DFT results

* BaCuO₆Se₂ [P2₁/c]: r²SCAN net moment per formula unit 1.0 μB
* BiAl(AsO3)(BO3) [P1]: r²SCAN net moment per formula unit 0.00 μB